First-principles data

GeS in Cmc21 | r²SCAN+D4 | cell volume (Z = 4): 173.1 Å³
HfCoGe2 in P4/nmm | r²SCAN | cell volume: 126.2 Å³ | number of formula units Z: 2 | volume per atom: 15.78 Å³
NaAlH4 (sodium aluminum hydride) in P-1, No. 2 | PBE | cell volume: 204.8 Å³ | number of formula units Z: 2
SrK2SiS3Se in P1, No. 1 | PBEsol | cell volume (8 atoms): 206.1 Å³
B20 CoSi in P2_13, No. 198 | MACE-MPA-0 (machine-learned potential) | cell volume: 85.90 Å³ | number of formula units Z: 4 | volume per atom: 10.74 Å³
BaCaSbH in P-6m2, No. 187 | SevenNet-0 (machine-learned potential) | cell volume (Z = 1): 117.2 Å³
TlInRuH6 (thallium indium ruthenium hydride) in P312, No. 149 | PBEsol | cell volume (Z = 1): 110.6 Å³
BaCa2Br6 in P21/c | r²SCAN+rVV10 | cell volume: 616.1 Å³ | number of atoms in the cell: 18 | volume per atom: 34.23 Å³
V3IrPt2 intermetallic in P4/mmm, No. 123 | r²SCAN | cell volume: 84.24 Å³ | number of formula units Z: 1
Tl3SI in R3c, No. 161 | r²SCAN+rVV10 | cell volume (hexagonal axes): 1094 Å³ | number of atoms in the cell: 30
AlOsNF6 in C2/m, No. 12 | r²SCAN+rVV10 | cell volume: 531.4 Å³ | number of atoms in the cell: 36 | volume per atom: 14.76 Å³
HfTi2Pt4Sb4 in Aem2 | PET-OMat-S (machine-learned potential) | cell volume (Z = 4): 979.3 Å³
Y2RuO6 (yttrium ruthenium oxide) in Pbca, No. 61 | r²SCAN | cell volume (Z = 8): 918.0 Å³
SiO2 in C2, No. 5 | Vashishta (force field) | cell volume: 405.5 Å³ | number of formula units Z: 8
Pd2GeSi in Pmc2_1, No. 26 | MACE-MPA-0 (machine-learned potential) | cell volume: 124.2 Å³ | number of atoms in the cell: 8
MgTi2In3 intermetallic in P4/mmm, No. 123 | r²SCAN | cell volume: 120.2 Å³ | number of atoms in the cell: 6
B1 ZnS | r²SCAN | cell volume (8 atoms): 129.7 Å³
ZrNiSi in I4/mmm | r²SCAN | cell volume (12 atoms): 180.9 Å³
Se in P-3m1, No. 164 | r²SCAN+D3 | cell volume (3 atoms): 71.52 Å³
Li4RhSnO6 (lithium rhodium tin oxide) in C2, No. 5 | r²SCAN | cell volume: 228.2 Å³ | number of atoms in the cell: 24
AlB2-type YB2 | optB88-vdW | cell volume (3 atoms): 36.44 Å³
MoCo4Pt in F-43m | LDA | cell volume (24 atoms): 270.6 Å³
Zr4AuGe (zirconium gold germanide) in I422, No. 97 | PET-OMAD-S (machine-learned potential) | cell volume (Z = 2): 240.3 Å³
Ge3SiO8 in P2/m, No. 10 | r²SCAN | cell volume (12 atoms): 107.4 Å³
CsNaOsO4 in I-4 | r²SCAN | cell volume: 326.8 Å³ | number of atoms in the cell: 14 | volume per atom: 23.34 Å³
Cs3Na2H5 (cesium sodium hydride) in I4/mmm, No. 139 | r²SCAN+rVV10 | cell volume: 476.2 Å³ | number of atoms in the cell: 20 | volume per atom: 23.81 Å³
Lu4In2Se7 in P21/m | r²SCAN+rVV10 | cell volume (Z = 2): 689.5 Å³
Rb2H2Se in C2/c, No. 15 | LDA | cell volume (20 atoms): 468.1 Å³
Rb2K8O5 (rubidium potassium oxide) in I4/m, No. 87 | r²SCAN | cell volume (30 atoms): 670.5 Å³
InBr (indium bromide) in Cmcm, No. 63 | optB86b-vdW | cell volume: 253.8 Å³ | number of formula units Z: 4
PbGeTeO6 in P312, No. 149 | SevenNet-0 (machine-learned potential) | cell volume (9 atoms): 128.4 Å³
Ag2CdGeSSe3 in Aem2, No. 39 | HSE06 | cell volume (Z = 4): 824.5 Å³ | volume per atom: 25.76 Å³